| Formula | Symmetry | Case | Functional | Remark | Mean transverse strain [%] |
|---|---|---|---|---|---|
| tetragonal WO3 | P4/ncc | uniaxial [001] strain of +0.75% | PBEsol | doubtful: the reference from which the result counts may be unsound | -1.367 |
| rokühnite (H4FeO2Cl2) | - | uniaxial [001] strain of +3% | r2SCAN | doubtful: the cells may be in different spin or electronic states, so their differences needn't come from the stated change | -1.405 |